Calculated properties

- Heusler Co2FeGe (Fm-3m), dilute Sb solute: r2SCAN (remark: it replaces Ge; with a chemical potential of -0.39 eV for the replaced atom) solution energy relative to the elemental solute 0.80 eV
- In0.0625Al0.25Ga0.6875N/GaN interface, strained to GaN (10−10): HSE06 with spin–orbit coupling conduction band discontinuity ΔE_c (positive if higher in the second layer) -0.092 eV, calculated bandgap of the first layer 3.457 eV, calculated bandgap of the second layer 3.222 eV
- P (phosphorus) (R-3m, no. 166), at p = 2 GPa: PET-OMat-S+D3(BJ) (machine-learned potential) lowest optical phonon frequency at Γ (imaginary shown as negative) 66.05 cm⁻¹
- WSr2NaO6 (P21/c, no. 14): r2SCAN Sr 4d contribution to N(E_F) in states per eV per Sr atom 0.018, W 5d contribution to N(E_F) in states per eV per W atom 0.006, O 2p contribution to N(E_F) in states per eV per O atom 0.24